Calculated properties

[r²SCAN+D3(BJ)] SnTi2Se6 (C2/m, #12): mean distance from the Sn site to its 6 nearest neighbours = 2.683 Å